Compound & Space group & Theory & Result \\
\hline
Al$_5$NbTi$_2$ & P4/mbm & r²SCAN & volume of the unit cell (32 atoms) 510.7 Å³ \\
PdCoGe$_2$ & Pmn2$_1$ & GGA-PBEsol & volume of the unit cell (8 atoms) 114.1 Å³; volume per atom 14.26 Å³ \\
T′-La2CuO4 & I4/mmm & GGA-PBEsol & volume of the unit cell 196.1 Å³; number of atoms in the cell 14; volume per atom 14.01 Å³ \\
Cd7GeTe8 & P3m1 & HSE06+D3 & volume of the unit cell 543.5 Å³; number of atoms in the cell 16 \\
Al$_4$PtPd$_3$ & R3 & r²SCAN & volume of the unit cell (hexagonal axes) 345.8 Å³; number of atoms in the cell 24 \\
Cu$_3$BeSe$_2$Te$_2$ & C2 & PET-MAD-S 1.6 (machine-learned potential) & volume of the unit cell 348.5 Å³; number of atoms in the cell 16; volume per atom 21.78 Å³ \\
rock-salt indium monoarsenide & - & r²SCAN & volume of the unit cell 184.0 Å³; number of formula units Z 4 \\
VTiCN & P3m1 & GGA-PBEsol & volume of the unit cell (4 atoms) 36.21 Å³ \\